DFT results

With r2SCAN, we obtain for the bismuth americium oxide BiAmO₃ (C2/m, #12) a unit cell volume (20 atoms) of 339.2 Å³ and a volume per atom of 16.96 Å³.